DFT results

Compound, Space group, Theory, Result
intermetallic VNi4Pd3, "I4/mmm, No. 139", r²SCAN, cell volume V 198.7 Å³; number of atoms in the cell 16
intermetallic ZrCoNi2Al4, "P4/mmm, No. 123", PET-OMat-S (machine-learned potential), cell volume V (Z = 1) 111.5 Å³; volume per atom 13.94 Å³
Ni3Au2In2, R-3m, r²SCAN, cell volume V (hexagonal axes) 330.3 Å³; number of atoms in the cell 21; volume per atom 15.73 Å³
niobium tungsten palladium silicide NbWPd2Si2, "P21/m, No. 11", GGA-PBEsol, cell volume V (Z = 2) 174.3 Å³; volume per atom 14.53 Å³
intermetallic VW, "Cmmm, No. 65", GGA-PBEsol, cell volume V 57.56 Å³; number of formula units Z 2; volume per atom 14.39 Å³
thallium niobium sulfide Tl2Nb3S6, "R32, No. 155", r²SCAN, cell volume V (hexagonal axes) 724.0 Å³; number of formula units Z 3
Mn7CoCr4O16, C222, PBE+U, cell volume V 636.2 Å³; number of formula units Z 2
Li4CuAgSb2, Pmma, r2SCAN+rVV10, cell volume V 301.9 Å³; number of atoms in the cell 16; volume per atom 18.87 Å³
PtNi3Al4, Cmmm, PET-OMat-S (machine-learned potential), cell volume V 203.5 Å³; number of atoms in the cell 16; volume per atom 12.72 Å³
intermetallic VZn3Ga3, "R-3m, No. 166", PET-MAD-S 1.6 (machine-learned potential), "cell volume V (hexagonal axes, Z = 3) 327.3 Å³"
intermetallic TaAu4, "I4/m, No. 87", r²SCAN, cell volume V 173.0 Å³; number of atoms in the cell 10
HfZr, C2/m, GGA-PBE, cell volume V 183.4 Å³; number of formula units Z 4
NbSiSb, "P4/nmm, No. 129", r²SCAN, cell volume V 109.7 Å³; number of atoms in the cell 6
YOI (yttrium oxide iodide), "P4/nmm, No. 129", vdW-DF-C09, cell volume V (Z = 2) 137.5 Å³
zirconium molybdenum sulfide ZrMoS4, "Pmmn, No. 59", rVV10, cell volume V 245.0 Å³; number of atoms in the cell 12; volume per atom 20.41 Å³
SnGe2Si2, "Cm, No. 8", MACE-MPA-0 (machine-learned potential), cell volume V 480.4 Å³; number of formula units Z 4; volume per atom 24.02 Å³
scandium chromium oxide Sc3CrO6, "R-3, No. 148", r²SCAN, "cell volume V (hexagonal axes, 60 atoms) 680.4 Å³; volume per atom 11.34 Å³"
Rb2SbF5 (rubidium pentafluoroantimonate(III)), "Cmcm, No. 63", PET-MAD-S 1.6 (machine-learned potential), cell volume V 595.3 Å³; number of atoms in the cell 32
strontium tungsten oxide Sr3W2O9, "C2/c, No. 15", r2SCANh, cell volume V (56 atoms) 719.6 Å³
barium strontium aluminum oxide Ba7SrAl16O32, "P1, No. 1", r²SCAN, cell volume V 824.3 Å³; number of formula units Z 1; volume per atom 14.72 Å³
SnHfS3Se, "Cm, No. 8", rev-vdW-DF2, cell volume V 284.3 Å³; number of atoms in the cell 12
Cd8TeSe7, "P3m1, No. 156", PET-MAD-S 1.6+D3(BJ) (machine-learned potential), cell volume V 465.5 Å³; number of formula units Z 1
Al28SiC20, "R3, No. 146", r²SCAN, cell volume V (hexagonal axes) 1745 Å³; number of formula units Z 3; volume per atom 11.87 Å³
Au2GeSe2Te, Imm2, PET-OMAD-S (machine-learned potential), cell volume V 317.1 Å³; number of formula units Z 2